DFT results

Q: What does r2SCAN meta-GGA give for half-Heusler HfIrSb (at T = 600 K)?
A: The median free path of the heat carriers is 25 nm, the median group speed of heat-conducting phonon modes is 2.2 km/s and the τ_median of heat-conducting phonons is 11 ps.

Q: What does r²SCAN+rVV10 give for Ba2CaAg2S4 (space group C2/m) (at T = 300 K)?
A: The median free path of the heat carriers is 22 nm, the median group speed of heat-conducting phonon modes is 2.1 km/s and the τ_median of heat-conducting phonons is 10 ps.